Computed values

Calculations on Ca3SbBrCl2 [P4/mmm] with rVV10 yield a conventional cell volume of 216.0 Å³ and a number of formula units Z of 1.
With vdW-DF3-opt2, we obtain for Sb2Se2S [R-3m] a unit cell volume (hexagonal axes, Z = 3) of 389.2 Å³.
With MACE-MPA-0 (machine-learned potential), we obtain for TiTaRuAl3 [Amm2] a volume of the unit cell (Z = 2) of 185.8 Å³.
Calculations on CuPSe3 [R-3] with r²SCAN+rVV10 yield a unit-cell volume (hexagonal axes) of 651.0 Å³, a number of atoms in the cell of 30 and a volume per atom of 21.70 Å³.